Task: estimate the r2SCAN+U+rVV10 result for Rb2SrMnI6 (space group R-3, #148).
Answer: conventional cell volume (hexagonal axes, 30 atoms) 1283 Å³